DFT results

r²SCAN run on BiPb2TlCs4F12 (100) (P21/m, #11) finished: surface ionization potential (semilocal DFT) = 4.75 eV, surface electron affinity at the semilocal level = 2.00 eV